First-principles data

| crystal | space group | functional | remark | energy of mixing from RhAl and PdAl in the Pm-3m structure [meV/atom] |
|---|---|---|---|---|
| PdRh2Al3 | P-3m1 | PET-OMAD-S (machine-learned potential) | doubtful: the cell and its end members may not have kept one structure | 35.09 |